DFT results

Formula	Space group	Theory	Result
W$_{2}$Mn$_{3}$Fe	No. 166	r2SCAN meta-GGA	nearest neighbours (Mn–Fe) 2.38 Å; nearest neighbours (W–Mn) 2.79 Å
AgAlSe$_{2}$	No. 115	r2SCAN+rVV10	nearest neighbours (Al–Se) 2.41 Å; nearest neighbours (Ag–Se) 2.63 Å
TaAgZn$_{2}$	No. 123	r2SCAN meta-GGA	nearest neighbours (Ag–Zn) 2.76 Å; nearest neighbours (Ta–Zn) 2.81 Å
HfCrRh$_{14}$	No. 123	r2SCAN meta-GGA	nearest neighbours (Rh–Rh) 2.67 Å; nearest neighbours (Cr–Rh) 2.70 Å; nearest neighbours (Hf–Rh) 2.70 Å
La$_{4}$AgTe$_{3}$	No. 13	r2SCAN+rVV10	nearest neighbours (Ag–La) 3.16 Å; nearest neighbours (La–Te) 3.20 Å
IrSn$_{2}$	No. 225	r2SCAN meta-GGA	nearest neighbours (Ir–Sn) 2.76 Å
Y$_{2}$NiAg$_{3}$	No. 25	r2SCAN meta-GGA	nearest neighbours (Ni–Ag) 2.57 Å; nearest neighbours (Ag–Ag) 2.69 Å; nearest neighbours (Y–Ni) 2.89 Å; nearest neighbours (Y–Ag) 2.97 Å
Ca3LaSi8	P-4m2	r2SCAN meta-GGA	nearest neighbours (Si–Si) 2.29 Å; nearest neighbours (Ca–Si) 3.06 Å; nearest neighbours (La–Si) 3.11 Å